Calculated properties

Ti3VS4 [P2/m] was studied in DFT-r2SCAN, where its vanadium electric field gradient (Vzz) equals 1.24 ×10²¹ V/m², its asymmetry parameter η of the V EFG tensor equals 0.53, its size of the V NMR quadrupolar coupling CQ equals 1.55 MHz and its highest nuclear quadrupole resonance frequency of vanadium equals 0.323 MHz. Sc6C2O [Pnnm] was studied in DFT-r2SCAN, where its carbon electric field gradient (Vzz) equals 0.20 ×10²¹ V/m², its asymmetry parameter η of the C EFG tensor equals 0.10, its oxygen electric field gradient (Vzz) equals -0.89 ×10²¹ V/m², its asymmetry parameter η of the O EFG tensor equals 0.08, its size of the O NMR quadrupolar coupling CQ equals 0.552 MHz and its highest nuclear quadrupole resonance frequency of oxygen equals 0.165 MHz. Within DFT-r2SCAN, SrAu4Si2 [Cmmm] is found to have a strontium electric field gradient (Vzz) of -2.33 ×10²¹ V/m², an asymmetry parameter η of the Sr EFG tensor of 0.68, a size of the Sr NMR quadrupolar coupling CQ of 17.2 MHz, a highest nuclear quadrupole resonance frequency of strontium of 2.76 MHz, a silicon electric field gradient (Vzz) of 1.55 ×10²¹ V/m² and an asymmetry parameter η of the Si EFG tensor of 0.10. Within r2SCAN+rVV10, RbAuSe3 [C2/c] is found to have a rubidium electric field gradient (Vzz) of 2.25 ×10²¹ V/m², an asymmetry parameter η of the Rb EFG tensor of 0.77, a size of the Rb NMR quadrupolar coupling CQ of 7.27 MHz and a highest nuclear quadrupole resonance frequency of rubidium of 3.98 MHz. Within DFT-r2SCAN, LaY2MgO [P4/mmm] is found to have a magnesium electric field gradient (Vzz) of -0.23 ×10²¹ V/m², an asymmetry parameter η of the Mg EFG tensor of 0.00, a size of the Mg NMR quadrupolar coupling CQ of 1.13 MHz, a highest nuclear quadrupole resonance frequency of magnesium of 0.338 MHz, an oxygen electric field gradient (Vzz) of -1.19 ×10²¹ V/m² and an asymmetry parameter η of the O EFG tensor of 0.00. Yb2CuGe6 [Amm2] was studied in DFT-r2SCAN, where its copper electric field gradient (Vzz) equals -2.41 ×10²¹ V/m², its asymmetry parameter η of the Cu EFG tensor equals 0.06, its size of the Cu NMR quadrupolar coupling CQ equals 12.8 MHz and its highest nuclear quadrupole resonance frequency of copper equals 6.40 MHz. Within r2SCAN+rVV10, C12H16AgClN4O6 [P-42_1c] is found to have a chlorine electric field gradient (Vzz) of -0.026 ×10²¹ V/m², an asymmetry parameter η of the Cl EFG tensor of 0.00, a size of the Cl NMR quadrupolar coupling CQ of 0.051 MHz and a highest nuclear quadrupole resonance frequency of chlorine of 0.025 MHz.